Task: estimate the HSE result for La2Rh2Au [Cmmm].
Answer: density of states within about 0.4 eV of the Fermi level 0.491 states/eV per atom

Q: What does MN12-L give for TaMo5 [Cmmm]?
A: The calculated band gap is 0.00 eV.

Q: What does r²SCAN give for URu6P4 [P-6m2]?
A: The site moments (U) is 1.78 μB.

Task: estimate the r2SCAN+U result for Ca2CoF6 [P2_1/c] (at 300 K).
Answer: lattice thermal conductivity (a) 2.6 W/(m K), lattice thermal conductivity (b) 2.6 W/(m K) and lattice thermal conductivity (c) 1.9 W/(m K)

Task: estimate the HSE result for TeS2 (tellurium disulfide) [P-3m1].
Answer: calculated least direct gap 0.84 eV, calculated band gap with spin-orbit coupling 0.57 eV and calculated least direct gap with spin-orbit coupling 0.72 eV

Task: estimate the r2SCAN+rVV10 result for the (111) surface of Cs3P2 [C2/c].
Answer: surface energy 0.31 J/m²

Q: What does r²SCAN give for InAl3P3As [Pm]?
A: The lowest optical phonon at the zone centre (negative if imaginary) is 66.32 cm⁻¹.

Q: What does r²SCAN give for La8CuAu2 [C2/m]?
A: The states at the Fermi level per eV per atom of its element (La 5d) is 0.88, the states at the Fermi level per eV per atom of its element (La 4f) is 0.12, the states at the Fermi level per eV per atom of its element (Cu 3d) is 0.10 and the states at the Fermi level per eV per atom of its element (Au 5d) is 0.062.

Q: What does r2SCAN+rVV10, harmonic give for ordered InSb0.5As0.5 [P-4m2]?
A: The root-mean-square displacement of Sb along one axis at 298 K by r2SCAN with dispersion forces is 0.1109 Å.

Q: What does r2SCAN+rVV10 give for Fm-3m MgO(100) on Fd-3m C(110), fit 2?
A: The shortest distance across is 2.98 Å.

Task: estimate the r2SCAN+U result for NbMoO4 [Cmmm].
Answer: electron mass (along b) 0.45 m_e, electron mass (along c) 0.77 m_e and electron mass (along a) 4.5 m_e

Q: What does r2SCAN+rVV10 give for YScSbTe [R3m]?
A: The permittivity at 633 nm (ε1) is 8.3 and the permittivity at 633 nm (ε2) is 9.0.